First-principles data

## Zr2TiGe6 (C222)
BLYP results
unit cell volume (18 atoms): 342.5 Å³
volume per atom: 19.03 Å³

## trigonal TiW₄Si₃C₈ (P3m1, #156)
DFT (r2SCAN) results
cell volume (Z = 1): 191.5 Å³
volume per atom: 11.97 Å³